Computed values

- trigonal intermetallic Cu2Al3 (P-3m1, #164): r2SCAN reflectance (450 nm) 59 %, reflectance (550 nm) 58 %, reflectance (633 nm) 58 %, reflectance (650 nm) 58 %